Computed values

- orthorhombic CdO$_2$H$_2$ (Pna2$_1$, #33): r2SCAN+D3 density 4.91 g/cm³, energy above competing phases 25 meV/atom; vs experiment: CdO2H2 (phase not stated): density = 4.79 g/cm³ (288 K, listed as trigonal or amorphous)
- AgCuSn (F-43m): DFT (PBEsol) density 8.594 g/cm³, mean distance to the nearest neighbour 2.631 Å, lattice constant a 6.075 Å, mean distance from the Sn site to its 4 nearest neighbours 2.631 Å
- Sc3Ni3AlSi2 (P-62m): DFT (r2SCAN) density 4.84 g/cm³, energy above competing phases 61 meV/atom, cohesive energy 5.09 eV/atom, states at Fermi level 0.54 per eV per atom
- rutile ZnF$_2$: DFT (r2SCAN) density 4.96 g/cm³, energy above competing phases -2559 meV/atom, cohesive energy 3.67 eV/atom; vs experiment: density = 4.84 g/cm³ (tetragonal), cohesive energy = 3.63 eV per atom (heats of formation)
- hexagonal Cu$_3$RbTe$_3$ (P6$_3$/m, #176): DFT (r2SCAN) density 5.99 g/cm³, energy above competing phases 157 meV/atom, cohesive energy 2.98 eV/atom, states at Fermi level 0.75 per eV per atom
- trigonal Ca$_3$Sb$_2$ (P$\bar{3}$m1, #164): DFT (PBEsol) density 3.775 g/cm³, mean distance to the nearest neighbour 3.148 Å, lattice constant a 5.228 Å, lattice constant c 6.759 Å, mean distance from the Ca site to its first shell of neighbours 3.348 Å
- tetragonal In$_2$SrBa$_5$O$_2$ (I4/mmm, #139): r2SCAN+rVV10 density 5.41 g/cm³, cohesive energy 3.85 eV/atom
- Rb2FePd2Se4 (Fmmm): r2SCAN+rVV10 density 5.34 g/cm³, energy above competing phases 74 meV/atom, cohesive energy 3.67 eV/atom
- CeFe4Pd11 (C2/m): DFT (PBE) density 10.35 g/cm³, energy above competing phases 33 meV/atom, cohesive energy 4.29 eV/atom, states at Fermi level 0.65 per eV per atom
- tetragonal CrKF$_3$ (I4/mcm, #140): r2SCAN+U density 3.35 g/cm³
- trigonal TiFe$_3$TlO$_7$ (P312, #149): r2SCAN+U density 5.45 g/cm³
- rutile NiF$_2$: DFT (r2SCAN) density 4.84 g/cm³, energy above competing phases -521 meV/atom, cohesive energy 4.39 eV/atom; vs experiment: density = 4.72 g/cm³ (pycnometry in benzene), cohesive energy = 4.26 eV per atom (heats of formation)
- triclinic Sr$_7$Cs$_{34}$S$_{24}$ (P1, #1): DFT (r2SCAN) density 3.59 g/cm³, energy above competing phases 37 meV/atom
- triclinic CoBi$_2$O$_2$F$_4$ (P$\bar{1}$, #2): r2SCAN+U density 8.07 g/cm³, energy above competing phases 2 meV/atom
- kullerudite (NiSe$_2$): DFT (r2SCAN) density 6.43 g/cm³, energy above competing phases -32 meV/atom, cohesive energy 3.56 eV/atom; vs experiment: density = 6.72 g/cm³ (kullerudite, calculated from cell, X-ray)
- cubic PtTc$_3$Zr$_4$ (Im$\bar{3}$m, #229): DFT (r2SCAN) density 9.97 g/cm³, energy above competing phases 16 meV/atom, cohesive energy 6.54 eV/atom, states at Fermi level 0.45 per eV per atom
- orthorhombic Ga$_2$Ru (Fddd, #70): DFT (PBE) density 9.22 g/cm³, energy above competing phases -52 meV/atom, cohesive energy 4.39 eV/atom
- monoclinic BaSiB$_2$O$_6$ (P2$_1$/c, #14): DFT (r2SCAN) density 4.02 g/cm³, energy above competing phases 48 meV/atom, cohesive energy 6.54 eV/atom
- tetragonal AgBr (P4/nmm, #129): vdW-DF-cx density 6.61 g/cm³; vs experiment: AgBr (NaCl structure, Fm-3m): density = 6.5 g/cm³
- cubic Au$_3$Ca$_3$Sb$_4$ (I$\bar{4}$3d, #220): DFT (r2SCAN) density 7.71 g/cm³, energy above competing phases 86 meV/atom, cohesive energy 3.41 eV/atom, states at Fermi level 0.54 per eV per atom
- hexagonal Ba$_5$Sb$_3$H (P6$_3$/mcm, #193): DFT (PBE) density 5.17 g/cm³, energy above competing phases -24 meV/atom, cohesive energy 3.19 eV/atom
- orthorhombic MnCs$_2$Br$_4$ (Pnma, #62): r2SCAN+U+rVV10 density 3.99 g/cm³, energy above competing phases 23 meV/atom; vs experiment: density = 3.81 g/cm³ (orthorhombic, flotation)
- monoclinic NbNi$_2$Li$_5$O$_8$ (P2/c, #13): DFT (r2SCAN) density 4.42 g/cm³, energy above competing phases 17 meV/atom, cohesive energy 4.97 eV/atom
- cubic TcAgO$_3$ (Pm$\bar{3}$m, #221): DFT (r2SCAN) density 7.36 g/cm³, energy above competing phases 145 meV/atom, cohesive energy 4.62 eV/atom, states at Fermi level 0.44 per eV per atom